At the DFT-PBE level, hexagonal SiSb (P-6m2) shows a conventional cell volume (Z = 1) of 44.08 Å³.
At the PET-OMat-S (machine-learned potential) level, tetragonal TlGa2P3 (I-4m2) shows a conventional cell volume (12 atoms) of 278.0 Å³ and a volume per atom of 23.16 Å³.
According to DFT-HSE06, tetragonal NaLiSc2Te4 (I-4) has a unit cell volume of 581.7 Å³ and a number of atoms in the cell of 16.
At the r²SCAN+rVV10 level, trigonal CaAlSnH (P3m1) shows a cell volume V (4 atoms) of 81.52 Å³.
At the sX-LDA level, orthorhombic BeZnS2 (Pmn2_1) shows a unit-cell volume of 132.7 Å³ and a number of atoms in the cell of 8.
According to DFT-PBE, rhombohedral MoCo2NiSi8 (R3m) has a unit cell volume (hexagonal axes, Z = 3) of 494.0 Å³ and a volume per atom of 13.72 Å³.
According to DFT-r2SCAN, monoclinic In3GaPAs3 (Cm) has a unit cell volume of 420.8 Å³, a number of formula units Z of 2 and a volume per atom of 26.30 Å³.
According to r²SCAN+D4, Heusler Ni2HfSn has a conventional cell volume of 239.8 Å³ and a number of atoms in the cell of 16.
According to HISS, TiRuCoGa (F-43m) has a unit cell volume (Z = 4) of 203.3 Å³.
At the DFT-HSE06 level, monoclinic BaGa2As2 (P2_1/c) shows a conventional cell volume of 520.8 Å³, a number of formula units Z of 4 and a volume per atom of 26.04 Å³.
According to DFT-PBE, hexagonal Ca6GaN5 (P6_3/mcm) has a unit cell volume (Z = 2) of 423.5 Å³ and a volume per atom of 17.65 Å³.
At the DFT-r2SCAN level, K4Ge3Si16B4 (P-43n) shows a unit cell volume of 982.3 Å³, a number of atoms in the cell of 54 and a volume per atom of 18.19 Å³.
According to r²SCAN+D3(BJ), monoclinic Se (C2) has a unit cell volume of 162.7 Å³ and a number of atoms in the cell of 6.
At the r²SCAN+rVV10 level, vacancy-ordered double perovskite Cs2TeBr6 shows a volume of the unit cell (Z = 4) of 1283 Å³.
At the MS-B86bl level, rhombohedral C3Si7 (R3m) shows a unit cell volume (hexagonal axes, Z = 3) of 397.5 Å³.
At the DFT-r2SCAN level, monoclinic CaCeNb2O8 (C2) shows a unit cell volume (24 atoms) of 301.7 Å³.